DFT results

Crystal	Symmetry	Case	Functional	Remark	Result
ordered Cd₀.₅Zn₀.₅Se	#31	free carriers (electrons)	HSE06 + spin-orbit coupling	-	maximum S²σ/τ at room temperature 1.4 ×10¹⁰ W/(m K² s); maximum S²σ/τ at 600 K 3.9 ×10¹⁰ W/(m K² s); maximum S²σ/τ at 900 K 7.0 ×10¹⁰ W/(m K² s)
PrAlH6	R-3m	electrons	HSE06	-	maximum power factor divided by relaxation time at room temperature with a Seebeck coefficient magnitude of at least 100 μV/K 13 ×10¹⁰ W/(m K² s)
V2O3(SeO4)2	C2/c	electrons	HSE06 + spin-orbit coupling	-	maximum S²σ/τ at room temperature 9.3 ×10¹⁰ W/(m K² s); maximum S²σ/τ at 600 K 14 ×10¹⁰ W/(m K² s); maximum S²σ/τ at 900 K 13 ×10¹⁰ W/(m K² s)
pyrite-type PtSb₂	#205	hole-type charge carriers	r2SCAN + spin-orbit coupling	The undoped crystal's own electrons and holes change the coefficient by 10 μV/K or more up to 10¹⁹ per cm³ at 300 K, up to 10²⁰ at 600 K and up to 10²⁰ at 900 K, and the second set's often at heavier doping and lower temperature too. Those values hang on the gap, and on giving electrons and holes the same relaxation time. HSE06 gives these bands a gap of 0.11 eV	maximum S²σ/τ at room temperature 37 ×10¹⁰ W/(m K² s); maximum S²σ/τ at 600 K 80 ×10¹⁰ W/(m K² s); maximum S²σ/τ at 900 K 96 ×10¹⁰ W/(m K² s)
AgGaTeSe	I212121	electrons	r2SCAN + spin-orbit coupling	The undoped crystal's own electrons and holes change the coefficient by 10 μV/K or more up to 10¹⁸ per cm³ at 900 K, and the second set's often at heavier doping and lower temperature too. Those values hang on the gap, and on giving electrons and holes the same relaxation time. r2SCAN usually makes a gap too narrow. HSE06 gives these bands a gap of 1.18 eV	maximum S²σ/τ at room temperature 1.1 ×10¹⁰ W/(m K² s); maximum S²σ/τ at 600 K 3.1 ×10¹⁰ W/(m K² s); maximum S²σ/τ at 900 K 7.2 ×10¹⁰ W/(m K² s)
AgSc(CO₃)₂	#15	hole-type charge carriers	HSE06 + spin-orbit coupling	The holes are so heavy that they may hop rather than move in bands, which the calculation assumes	maximum S²σ/τ at room temperature 8.1 ×10¹⁰ W/(m K² s); maximum S²σ/τ at 600 K 7.9 ×10¹⁰ W/(m K² s); maximum S²σ/τ at 900 K 7.0 ×10¹⁰ W/(m K² s)
AgIn₅Te₈	#111	hole-type charge carriers	r2SCAN + spin-orbit coupling	The undoped crystal's own electrons and holes change the coefficient by 10 μV/K or more up to 10¹⁸ per cm³ at 600 K and up to 10¹⁹ at 900 K, and the second set's often at heavier doping and lower temperature too. Those values, of which some even have their sign reversed, hang on the gap, and on giving electrons and holes the same relaxation time. r2SCAN usually makes a gap too narrow. HSE06 gives these bands a gap of 0.90 eV	maximum S²σ/τ at room temperature 20 ×10¹⁰ W/(m K² s); maximum S²σ/τ at 600 K 33 ×10¹⁰ W/(m K² s); maximum S²σ/τ at 900 K 39 ×10¹⁰ W/(m K² s)
Au2B2SeS3	C2	electrons	r2SCAN + spin-orbit coupling	-	maximum power factor divided by relaxation time at room temperature with a Seebeck coefficient magnitude of at least 100 μV/K 2.1 ×10¹⁰ W/(m K² s)
epsilon-MoO₃	-	hole-type charge carriers	r2SCAN + spin-orbit coupling	-	maximum S²σ/τ at room temperature 18 ×10¹⁰ W/(m K² s); maximum S²σ/τ at 600 K 35 ×10¹⁰ W/(m K² s); maximum S²σ/τ at 900 K 53 ×10¹⁰ W/(m K² s)
Ca₂ZnGe₂O₇	#113	hole-type charge carriers	HSE06 + spin-orbit coupling	-	maximum S²σ/τ at room temperature 15 ×10¹⁰ W/(m K² s); maximum S²σ/τ at 600 K 18 ×10¹⁰ W/(m K² s); maximum S²σ/τ at 900 K 18 ×10¹⁰ W/(m K² s)